r2SCAN run on cobalt nickel arsenide CoNiAs (space group Pnma), neutral As vacancy, pure-element reservoirs, 24-atom supercell (remark: doubtful: it includes the strain energy of another functional's geometry) finished: formation enthalpy = 2.5 eV